Task: estimate the DFT (r2SCAN) result for Co4Al5Si (space group P3m1).
Answer: D_calc 5.09 g/cm^3, energy relative to the most stable decomposition products 96 meV per atom, cohesive energy 4.54 eV per atom and DOS at the Fermi level 0.67 per eV per atom

Task: estimate the MS2 result for γ'-MoC (space group P6_3/mmc).
Answer: formation energy per atom 0.15 eV per atom
Experimentally, MoC (phase not stated) has a formation enthalpy of -2 kcal/mol (298 K).

Task: estimate the r²SCAN+rVV10 result for NaAgSrBr4 (space group Imma).
Answer: energy separation between the two highest valence bands 0.03 eV

Q: What does HSE06 + SOC give for the InAs0.8125Sb0.1875–InAs heterointerface grown on InAs0.8125Sb0.1875(001)?
A: The conduction band offset (InAs relative to InAs0.8125Sb0.1875) is -0.059 eV, the valence band offset (InAs0.8125Sb0.1875 relative to InAs) is 0.119 eV, the theoretical band gap of InAs0.8125Sb0.1875 is 0.109 eV and the theoretical band gap of InAs is 0.169 eV.

Q: What does mBEEF give for BaMg3O4 (space group Cmmm)?
A: The V/N is 12.3 A^3/atom.

Q: What does DFT-PBEsol give for MgCdZnSe3 (space group Cm)?
A: The V/N is 25.4 A^3/atom.

Task: estimate the DFT (r2SCAN) result for Na3PoF (space group Pm-3m).
Answer: V/N 21.4 A^3/atom

Q: What does hybrid DFT (HSE06) give for K2Ti(OH)6 (space group R-3)?
A: The theoretical Eg is 5.40 eV.

Task: estimate the DFT (r2SCAN) result for ZrAuSn2 (space group P4/nmm).
Answer: Sn 5p PDOS per atom integrated over occupied states 2.8 and mean energy of the filled tin 5p states measured from the Fermi level -3.34 eV

Task: estimate the hybrid DFT (HSE06) result for Pt2RhSb (space group Cmmm).
Answer: theoretical Eg 0.00 eV

Q: What does r²SCAN+rVV10 give for PtSc7Br12 (space group R-3)?
A: The Curie point Tc is 1.4 K, the mean-field ordering temperature is 1.9 K, the Weiss temperature is 1.9 K and the width of the magnon spectrum is 2.0 meV.

Task: estimate the DFT (r2SCAN) result for chalcopyrite BeSiAs2.
Answer: total (electronic + ionic) dielectric constant 10.6

Task: estimate the DFT (r2SCAN) result for ScTiCu4ZnAl (space group P4/mmm).
Answer: abs(CQ) for Ti 0.420 MHz, highest zero-field quadrupole resonance frequency of the Ti nuclei 0.090 MHz, principal component of the electric field gradient at the copper site -0.26 ×10²¹ V/m², ηQ(Cu) 0.24, abs(CQ) for Cu 1.37 MHz and highest zero-field quadrupole resonance frequency of the Cu nuclei 0.689 MHz

Task: estimate the r²SCAN+U+rVV10 result for Ni(NH3)2Br2 (space group C2/m).
Answer: K0 23 GPa

Task: estimate the DFT (r2SCAN) result for Mn4InSnC2 (space group P-6m2).
Answer: minimum manganese–carbon bond distance d_min 2.01 Å, minimum manganese–indium bond distance d_min 2.87 Å and minimum manganese–tin bond distance d_min 2.92 Å

Task: estimate the r²SCAN+rVV10 with HSE06 band edges result for the Cs2HgO2(110) (I4/mmm)/GaAs(110) (F-43m) heterojunction.
Answer: valence band offset (Cs2HgO2 relative to GaAs) -1.35 eV and conduction band offset (Cs2HgO2 relative to GaAs) 0.75 eV

Task: estimate the DFT (r2SCAN) result for a HoHSe(0001) slab (space group P-6m2) (terminated by a half-occupied layer of Se over HoH) (remark: 4f levels left out).
Answer: theoretical surface band gap 1.87 eV

Q: What does r²SCAN with HSE06 band edges give for the calcium vacancy (V_Ca) in CaCN2 (space group R-3m) (in the growth that favours it most)?
A: The formation energy in the +2 charge state with the Fermi level at the valence band maximum is 7.32 eV, the formation energy in the 0 charge state with the Fermi level at the valence band maximum is 6.44 eV, the formation energy in the -1 charge state with the Fermi level at the valence band maximum is 6.76 eV and the formation energy in the -2 charge state with the Fermi level at the valence band maximum is 8.21 eV.

Task: estimate the DFT (r2SCAN) result for Pd5AgBi2 (space group I4/mmm).
Answer: ⟨q_Bader⟩(Pd) -0.24 e, ⟨q_Bader⟩(Ag) 0.09 e and ⟨q_Bader⟩(Bi) 0.55 e

Task: estimate the r²SCAN + SOC result for electrons in CaBi2HfO6 (space group R3).
Answer: S (300 K, doping 1e+18 cm⁻³) -579 uV/K, S (300 K, doping 1e+19 cm⁻³) -382 uV/K, S (300 K, doping 1e+20 cm⁻³) -191 uV/K and S (300 K, doping 1e+21 cm⁻³) -51 uV/K

Task: estimate the r²SCAN+rVV10 result for a film of FeAl3Si2(001) (Pbcn) on MgO(100) (Fm-3m), lattice match 2.
Answer: minimum distance across the interface d_min 1.84 Å and interface dipole Δ 2.28 eV

Q: What does optB88-vdW give for a lead atom occupying an indium lattice site (Pb_In) in InSnSb (space group P3m1) (1 in 9) (remark: doubtful)?
A: The DOS within ~0.4 eV of EF is 0.493 states/eV per atom.

Task: estimate the r²SCAN+rVV10 result for amorphous silicon zirconium oxide (Si0.76Zr0.24O2) (remark: a learned potential made the glass; the cells have voids; this method failed its lab check; its conductivities tend to be low).
Answer: κAF at 300 K 0.744 W/mK and coefficient of thermal diffusivity at 300 K 0.418 mm²/s

Task: estimate the r²SCAN+rVV10 result for MnTeS4 (space group P2/m).
Answer: Mn 3d projected DOS at the Fermi level (states/eV per Mn atom) 0.11, Te 5s projected DOS at the Fermi level (states/eV per Te atom) 0.002, Te 5p projected DOS at the Fermi level (states/eV per Te atom) 0.013 and S 3p projected DOS at the Fermi level (states/eV per S atom) 0.036

Task: estimate the DFT (r2SCAN) result for Ce4PaS10 (space group I4/m).
Answer: S 3p PDOS per atom integrated over occupied states 4.4 and mean energy of the filled sulfur 3p states measured from the Fermi level -2.75 eV

Q: What does mBJ give for β-Co2As2O7 (space group C2/m) (at 5 GPa)?
A: The magnetization M is 0.55 μ_B/atom.

Q: What does DFT (r2SCAN) give for AlNbO4 (space group P2/c) (+2% biaxial strain in the (100) plane)?
A: The lowest zone-centre optic mode frequency (negative when imaginary) is 146.4 cm^-1, the ⟨ε∞⟩ is 4.640 and the mean long-wavelength refractive index is 2.154.

Q: What does DFT (r2SCAN) give for Rb2GdF5 (space group Pnma)?
A: The volume magnetization μ0M is 0.56 T.

Q: What does DFT (r2SCAN) give for filled skutterudite CeFe4P12?
A: The spin magnetic moment μS on the cerium atom is 0.00 Bohr magnetons.

Q: What does DFT (r2SCAN) give for zinc-blende Si0.5Ge0.5 (+1.5% uniaxial strain along [110])?
A: The D_calc is 3.890 g/cm^3, the average nearest-neighbor distance is 2.402 Å, the shortest Si–neighbor distance in the first coordination shell is 2.402 Å, the maximum distance from Si to its first-shell neighbors is 2.415 Å and the avg. transverse strain εT is -0.279 %.

Q: What does r²SCAN+U+rVV10 give for CsCd2MnI8 (space group P-1)?
A: The magnitude of the Mn spin magnetic moment with spin-orbit coupling is 4.33 Bohr magnetons and the total spin magnetization with SOC is 4.08 μB per formula unit.

Q: What does r²SCAN+rVV10 give for SrIn2S4 (space group Cccm) (at 600 K)?
A: The 50% thermal conductivity accumulation frequency at 100 nm grain size is 43 cm^-1 and the 90% thermal conductivity accumulation frequency at 100 nm grain size is 139 cm^-1.